Calculated properties

compound	symmetry	method	evGW0 direct band gap [eV]
PbSnTe2	R-3m	evGW0 from r²SCAN	0.68